Calculated properties

compound  symmetry  theory  result
HfZrAg  P4/nmm, No. 129  DFT-r2SCAN  lowest optical-branch frequency at the BZ center (negative for an imaginary mode) 65.59 cm-1
TaNb  Cmmm  DFT-r2SCAN  elastic constant C44 57.5 GPa; elastic constant C55 42.1 GPa; elastic constant C66 45.8 GPa